First-principles data

compound; symmetry; method; result
TlBiF4; P2_1/m; r2SCAN; "volume of the conventional unit cell 192.1 Å³; number of formula units Z 2"
BaYAgSSe2; Cmcm; r2SCAN; "volume of the conventional unit cell (24 atoms) 625.9 Å³; volume per atom 26.08 Å³"